Computed values

Task: estimate the PET-OMat-S (machine-learned potential) result for SnRu₄N₂O [P6̄m2].
Answer: unit cell volume (Z = 1) 98.62 Å³